Simulation summary

* AgPt2Hf (I4/mmm, tetragonal): r2SCAN bare plasma frequency ωpl 4.93 eV, Fermi velocity vF (rms) 6.96 ×10⁵ m/s, product of resistivity and mean free path 14.9 ×10⁻¹⁶ Ω m², smallest principal plasma frequency 4.22 eV, largest principal plasma frequency 6.10 eV, figure of merit ρλ along the optimal transport axis 9.63 ×10⁻¹⁶ Ω m²
* ZnMg2O3 (P4/nmm, tetragonal): PET-OMat-S (machine-learned potential) volume 9.8 Å^3/atom
* Al2AgLiTe4 (I-4, tetragonal): PET-OMAD-S (machine-learned potential) min. optical phonon freq. at Γ (imag. as negative) 37.02 cm^-1
* NaZnFeO3 (Cc): HSE06 calculated band gap 4.01 eV
* ordered SnBr0.5Cl1.5 (C2/m, monoclinic): r2SCAN+rVV10 mean Sn Bader volume 25.3 Å³, mean Br Bader volume 37.7 Å³, mean Cl Bader volume 30.4 Å³
* InK6Te4Cl (P63mc, hexagonal): r2SCAN+rVV10 and r2SCAN electron Fröhlich coupling constant 2.13, binding energy of the electron polaron 38 meV, electron polaron effective mass 0.52 m_0, hole Fröhlich coupling constant 3.90, E_bind of the hole polaron 72 meV, mean energy of the longitudinal polar phonons 17 meV
* CuYSrSe2S (Cmcm, orthorhombic), free holes: r2SCAN+SOC (PF/τ)_max (300 K) 7.2 ×10¹⁰ W/(m K² s), (PF/τ)_max (600 K) 22 ×10¹⁰ W/(m K² s), (PF/τ)_max (900 K) 35 ×10¹⁰ W/(m K² s)
* KNiPS4 (P42/mnm), at 300 K: r2SCAN+rVV10 lattice thermal conductivity 1.3 W m-1 K-1, κ_lat without phonon-isotope scattering 1.3 W m-1 K-1, κph with boundary scattering for 100 nm grains 1.2 W m-1 K-1, lattice contribution to the thermal diffusivity 0.91 mm²/s, isochoric heat capacity per unit volume 1.39 MJ/(m³ K), heat-capacity-weighted anharmonic linewidth-to-frequency ratio in percent 4.7
* CuIrCoGe (F-43m, cubic): r2SCAN bare plasma frequency ωpl 4.92 eV, Fermi velocity vF (rms) 6.66 ×10⁵ m/s, product of resistivity and mean free path 13.8 ×10⁻¹⁶ Ω m²
* Mg3V5O4(BO3)4 (P1): r2SCAN+U calculated direct gap Eg^dir 0.62 eV
* ferroelectric lithium tantalate (R3c, rhombohedral), tantalum-on-lithium antisite: DD-RSH-CAM emission FWHM at 300 K for hole capture in charge state +3 0.75 eV
* CuPtMn2 (I-4m2, tetragonal): r2SCAN electronic density of states N(EF) with SO coupling 0.38 per eV per atom, E_coh with spin-orbit coupling 4.32 eV per atom